{"compound": "CaNiSi2", "space_group": "R-3m", "method": "r²SCAN", "electric field gradient (EFG) Vzz at calcium nuclei [×10²¹ V/m²]": 0.82, "EFG asymmetry (Ca)": 0.00, "magnitude of the Ca quadrupole coupling constant [MHz]": 0.811, "maximum calcium nuclear quadrupole resonance (NQR) frequency [MHz]": 0.174, "electric field gradient (EFG) Vzz at nickel nuclei [×10²¹ V/m²]": -0.61, "EFG asymmetry (Ni)": 0.00}
{"compound": "Th2CuAuAl6", "space_group": "P4mm", "method": "r²SCAN", "electric field gradient (EFG) Vzz at copper nuclei [×10²¹ V/m²]": 1.25, "EFG asymmetry (Cu)": 0.00, "magnitude of the Cu quadrupole coupling constant [MHz]": 6.63, "maximum copper nuclear quadrupole resonance (NQR) frequency [MHz]": 3.31}
{"compound": "BaVF4", "space_group": "Cmcm", "method": "r2SCAN+U", "electric field gradient (EFG) Vzz at barium nuclei [×10²¹ V/m²]": 10.6, "EFG asymmetry (Ba)": 0.59, "magnitude of the Ba quadrupole coupling constant [MHz]": 60.4, "maximum barium nuclear quadrupole resonance (NQR) frequency [MHz]": 31.9, "electric field gradient (EFG) Vzz at vanadium nuclei [×10²¹ V/m²]": 2.61, "EFG asymmetry (V)": 0.11}
{"compound": "Sc6Ir7Ga16", "space_group": "Fm-3m", "method": "r²SCAN", "electric field gradient (EFG) Vzz at scandium nuclei [×10²¹ V/m²]": 3.61, "EFG asymmetry (Sc)": 0.00, "magnitude of the Sc quadrupole coupling constant [MHz]": 19.2, "maximum scandium nuclear quadrupole resonance (NQR) frequency [MHz]": 4.12}
{"compound": "Au5Al", "space_group": "C2/m", "method": "r²SCAN", "electric field gradient (EFG) Vzz at aluminum nuclei [×10²¹ V/m²]": 1.10, "EFG asymmetry (Al)": 0.46, "magnitude of the Al quadrupole coupling constant [MHz]": 3.91, "maximum aluminum nuclear quadrupole resonance (NQR) frequency [MHz]": 1.13}
{"compound": "La4Rh3Ga16", "space_group": "P4/mmm", "method": "r²SCAN", "electric field gradient (EFG) Vzz at lanthanum nuclei [×10²¹ V/m²]": 3.41, "EFG asymmetry (La)": 0.85, "magnitude of the La quadrupole coupling constant [MHz]": 17.0, "maximum lanthanum nuclear quadrupole resonance (NQR) frequency [MHz]": 3.36}
{"compound": "Cr2Rh9Pd", "space_group": "P4/mmm", "method": "r²SCAN", "electric field gradient (EFG) Vzz at chromium nuclei [×10²¹ V/m²]": -0.50, "EFG asymmetry (Cr)": 0.00, "magnitude of the Cr quadrupole coupling constant [MHz]": 1.81, "maximum chromium nuclear quadrupole resonance (NQR) frequency [MHz]": 0.905}
{"compound": "Fr2Ag2HfSe4", "space_group": "C222", "method": "r2SCAN+rVV10", "electric field gradient (EFG) Vzz at francium nuclei [×10²¹ V/m²]": -10.1, "EFG asymmetry (Fr)": 0.45, "electric field gradient (EFG) Vzz at hafnium nuclei [×10²¹ V/m²]": -1.39, "EFG asymmetry (Hf)": 0.45, "magnitude of the Hf quadrupole coupling constant [MHz]": 114, "maximum hafnium nuclear quadrupole resonance (NQR) frequency [MHz]": 23.8}
{"compound": "La5Cu4P4O4Cl2", "space_group": "I4/mmm", "method": "r²SCAN", "electric field gradient (EFG) Vzz at copper nuclei [×10²¹ V/m²]": -4.85, "EFG asymmetry (Cu)": 0.47, "magnitude of the Cu quadrupole coupling constant [MHz]": 25.8, "maximum copper nuclear quadrupole resonance (NQR) frequency [MHz]": 13.4, "electric field gradient (EFG) Vzz at oxygen nuclei [×10²¹ V/m²]": 0.65, "EFG asymmetry (O)": 0.43}
{"compound": "Hf2ZrZn3", "space_group": "P4/mmm", "method": "r²SCAN", "electric field gradient (EFG) Vzz at hafnium nuclei [×10²¹ V/m²]": 0.85, "EFG asymmetry (Hf)": 0.00, "magnitude of the Hf quadrupole coupling constant [MHz]": 69.6, "maximum hafnium nuclear quadrupole resonance (NQR) frequency [MHz]": 14.9, "electric field gradient (EFG) Vzz at zirconium nuclei [×10²¹ V/m²]": -0.59, "EFG asymmetry (Zr)": 0.00}
{"compound": "AgZr4Se8", "space_group": "R-3m", "method": "r2SCAN+rVV10", "electric field gradient (EFG) Vzz at silver nuclei [×10²¹ V/m²]": -1.25, "EFG asymmetry (Ag)": 0.00}
{"compound": "TiNbTe4", "space_group": "P2/m", "method": "r2SCAN+rVV10", "electric field gradient (EFG) Vzz at titanium nuclei [×10²¹ V/m²]": -3.47, "EFG asymmetry (Ti)": 0.20, "magnitude of the Ti quadrupole coupling constant [MHz]": 20.7, "maximum titanium nuclear quadrupole resonance (NQR) frequency [MHz]": 4.42, "electric field gradient (EFG) Vzz at niobium nuclei [×10²¹ V/m²]": -7.19, "EFG asymmetry (Nb)": 0.18}
{"compound": "CoPt2Te6", "space_group": "C2/m", "method": "r2SCAN+rVV10", "electric field gradient (EFG) Vzz at cobalt nuclei [×10²¹ V/m²]": 2.46, "EFG asymmetry (Co)": 0.64, "magnitude of the Co quadrupole coupling constant [MHz]": 25.0, "maximum cobalt nuclear quadrupole resonance (NQR) frequency [MHz]": 5.12}
{"compound": "Pd4SiAs", "space_group": "Pnma", "method": "r²SCAN", "electric field gradient (EFG) Vzz at silicon nuclei [×10²¹ V/m²]": 0.80, "EFG asymmetry (Si)": 0.64, "electric field gradient (EFG) Vzz at arsenic nuclei [×10²¹ V/m²]": -6.35, "EFG asymmetry (As)": 0.68, "magnitude of the As quadrupole coupling constant [MHz]": 47.8, "maximum arsenic nuclear quadrupole resonance (NQR) frequency [MHz]": 25.6}
{"compound": "Mg2In3Sn", "space_group": "Fmmm", "method": "r²SCAN", "electric field gradient (EFG) Vzz at tin nuclei [×10²¹ V/m²]": -3.19, "EFG asymmetry (Sn)": 0.79}
{"compound": "Sr2CaO3", "space_group": "Fddd", "method": "r²SCAN", "electric field gradient (EFG) Vzz at calcium nuclei [×10²¹ V/m²]": 0.55, "EFG asymmetry (Ca)": 0.06, "magnitude of the Ca quadrupole coupling constant [MHz]": 0.546, "maximum calcium nuclear quadrupole resonance (NQR) frequency [MHz]": 0.117}